Ba<sub>3</sub>Sc<sub>4</sub>O<sub>9</sub> [R-3m] was studied in r²SCAN+rVV10, where its unit cell volume (hexagonal axes) equals 684.5 Å³ and its number of atoms in the cell equals 48.
CsNbB<sub>2</sub>O<sub>6</sub> [Pmn2<sub>1</sub>] was studied in rev-vdW-DF2, where its unit cell volume equals 294.4 Å³, its number of atoms in the cell equals 20 and its volume per atom equals 14.72 Å³.
Within SevenNet-l3i5 (machine-learned potential), SnHf2SiO8 [Pmmm] is found to have a unit cell volume of 278.7 Å³, a number of atoms in the cell of 24 and a volume per atom of 11.61 Å³.
GaAl<sub>3</sub>As<sub>4</sub> [Cm] was studied in DFT-LDA, where its unit cell volume equals 358.2 Å³ and its number of formula units Z equals 2.